First-principles data

HSEsol gives CdZn<sub>3</sub>Te<sub>4</sub> (P-43m) a total magnetic moment of 0.00 μB/formula unit.

LDA gives MnCrPt<sub>6</sub> (P4/mmm) (remark: other calculations of this phase find no net moment) a total magnetic moment of 6.59 μB/formula unit.

PBEsol gives MnFeNi<sub>2</sub> (Pmmm) (remark: another spin order may be lower) a total magnetic moment of 7.51 μB/formula unit.

HSE06+D3 gives ZrBr<sub>2</sub>Cl<sub>2</sub> (P2/c) a total magnetic moment of 0.00 μB/formula unit.

PBEsol gives CaZrFe<sub>4</sub> (F-43m) (remark: another spin order may be lower) a total magnetic moment of 5.44 μB/formula unit.

PBE+U gives EuZrS<sub>3</sub> (Pnma) (remark: other calculations of this phase find no net moment) a total magnetic moment of 7.0 μB/formula unit.

r²SCAN+rVV10 predicts that 2H-niobium(IV) selenide (remark: the magnetic order is undecided) has a total magnetic moment of 0.88 μB/formula unit.

r²SCAN+rVV10 gives CsLuCl<sub>3</sub> (P6<sub>3</sub>/mmc) a total magnetic moment of 0.00 μB/formula unit.

PBEsol predicts that SrTi<sub>2</sub>B<sub>2</sub>O<sub>7</sub> (R32) (remark: another spin order may be lower) has a total magnetic moment of 2.00 μB/formula unit.

PBEsol predicts that MnFe<sub>5</sub>Ga<sub>4</sub> (P4/mmm) (remark: another spin order may be lower) has a total magnetic moment of 4.22 μB/formula unit.

r²SCAN gives Co<sub>2</sub>PtNi<sub>9</sub> (P-3m1) (remark: another spin order may be lower) a total magnetic moment of 10.97 μB/formula unit.

PBE+U predicts that NaBaCrF<sub>6</sub> (P-31c) (remark: another spin order may be lower) has a total magnetic moment of 3.00 μB/formula unit.

r²SCAN+SOC predicts that Li2Te3U (C2/m, monoclinic) has a total magnetic moment of 1.91 μB/formula unit.

r²SCAN gives Er<sub>5</sub>P<sub>4</sub>S (I4/m) (remark: 4f moments left out) a total magnetic moment of 0.00 μB/formula unit.

r²SCAN gives NaRuO(AsO<sub>4</sub>) (C2/c) a total magnetic moment of 0.00 μB/formula unit.

r²SCAN predicts that LaTh<sub>3</sub>Cr<sub>8</sub>Si<sub>8</sub> (P4/mmm) has a total magnetic moment of 0.00 μB/formula unit.

HSE06 predicts that NiCu (Amm2) (remark: another spin order may be lower) has a total magnetic moment of 0.89 μB/formula unit.

r²SCAN+rVV10 gives BaWC<sub>2</sub> (P2<sub>1</sub>/c) a total magnetic moment of 0.00 μB/formula unit.

HSE06 predicts that ThHfN<sub>2</sub>F<sub>2</sub> (P2<sub>1</sub>) has a total magnetic moment of 0.00 μB/formula unit.

r²SCAN predicts that layered perovskite SRO214 has a total magnetic moment of 2.00 μB/formula unit.

r²SCAN predicts that Cs<sub>2</sub>NiVF<sub>6</sub> (Fm-3m) has a total magnetic moment of 5.0 μB/formula unit.

r²SCAN+U predicts that Ba2V3O9 (P21) has a total magnetic moment of 0.00 μB/formula unit.

r²SCAN predicts that Au<sub>3</sub>Cd (I4/mmm) has a total magnetic moment of 0.00 μB/formula unit.

r²SCAN+U predicts that BaCrF<sub>4</sub> (Cmc2<sub>1</sub>) has a total magnetic moment of 0.00 μB/formula unit.